According to SevenNet-l3i5 (machine-learned potential), Cu4 Se5 Te1 (space group I4/m) has a unit cell volume of 374.0 Å³ and a number of formula units Z of 2.

According to r2SCAN, Cu2 O6 Ru1 W1 (space group P-1) has a volume of the unit cell of 869.6 Å³ and a number of formula units Z of 8.

According to rev-vdW-DF2, Hf1 Se6 Ti1 Zr1 (space group P312) has a unit cell volume of 214.7 Å³ and a number of formula units Z of 1.

At the PBE level, Ni1 Pd1 Sn2 (space group Pmn2_1) shows a unit cell volume of 150.3 Å³, a number of formula units Z of 2 and a volume per atom of 18.78 Å³.

According to r2SCAN+rVV10, In2 Mg1 Te4 (space group R-3m) has a volume of the conventional unit cell (hexagonal axes) of 629.6 Å³, a number of atoms in the cell of 21 and a volume per atom of 29.98 Å³.

According to PBEsol, B2 Rh5 Sb1 Sc2 (space group P4/mbm) has a conventional cell volume of 272.6 Å³, a number of formula units Z of 2 and a volume per atom of 13.63 Å³.

At the r2SCAN level, MoZn8 (space group I4/mmm) shows a unit cell volume of 253.0 Å³ and a number of formula units Z of 2.

At the r2SCAN level, Hg2 Pd3 Se1 (space group Cmcm) shows a volume of the unit cell of 450.0 Å³ and a number of atoms in the cell of 24.